DFT results

## PKU-5 (Al4B6O15), Al on B's site, site 9b at 0.2 0.14 0.66
r2SCAN with HSE06 band edges results
remark: further charges may be stable
emission bandwidth at 300 K for hole capture by a center of charge -2: 1.02 eV

## Sr2Ca2BiSbO (space group I4mm)
r2SCAN+rVV10 and r2SCAN results
average LO phonon energy: 26 meV